First-principles data

La3AgAl (C2/m) by r²SCAN (remark: metallic, and in good metals electrons carry most of the heat) => bulk over shear modulus 2.13, longitudinal sound speed 3.17 km/s, transverse sound speed 1.70 km/s, mean sound speed 1.90 km/s, Debye temperature 183 K, minimum lattice thermal conductivity 0.38 W/(m K)